Calculated properties

1. CrSnSeO4 (space group No. 2): r2SCAN+U+rVV10 conventional cell volume (Z = 8) 764.4 Å³
2. Na2CO3 (space group C2/m): PBEsol conventional cell volume 274.4 Å³, number of formula units Z 4
3. MgSiO3 (space group C2/m): MACE-MPA-0+D3(BJ) (machine-learned potential) conventional cell volume (20 atoms) 184.3 Å³
4. rock salt magnesium monosulfide (space group No. 225): r2SCAN conventional cell volume (8 atoms) 140.1 Å³
5. CuCrTaO4 (space group No. 91): PBE+U conventional cell volume 378.3 Å³, number of atoms in the cell 28
6. CaLuAlO4 (space group No. 5): r2SCAN conventional cell volume 309.7 Å³, number of atoms in the cell 28
7. LaAg3(CN)6·3H2O (space group P63/mcm): r2SCAN+rVV10 conventional cell volume (Z = 2) 686.5 Å³
8. Hf2TiZr6Ag3 (space group No. 65): HSE06 conventional cell volume (24 atoms) 506.9 Å³